DFT results

We ran r2SCAN+rVV10 on C16H32O4 [P-1] and found that its formation energy is -0.26 eV/atom. When Ca4Hf3O10 [I4/mmm] is calculated with LAK (remark: doubtful: it includes the strain energy of another functional's geometry), the formation energy is -3.55 eV/atom. We ran r2SCAN+rVV10 on O9PbSr3Ti2 [P-3m1] and found that its formation energy is -2.97 eV/atom. When Ba2Sr3Ga4 [P21/c] is calculated with DFT-r2SCAN, the formation energy is -0.42 eV/atom.